According to HSE06, Pb2In3GaO8 (R-3m) has a unit cell volume (hexagonal axes, 42 atoms) of 606.0 Å³.

According to r2SCAN+rVV10, LaHfAsO6 (P312) has a conventional cell volume of 120.0 Å³ and a number of atoms in the cell of 9.

According to r2SCAN+U, Zn3Fe3O8 (R-3m) has a unit cell volume (hexagonal axes) of 445.2 Å³ and a number of formula units Z of 3.

At the PBEsol level, NaLiGeTeO6 (R3) shows a unit-cell volume (hexagonal axes, 30 atoms) of 352.3 Å³ and a volume per atom of 11.74 Å³.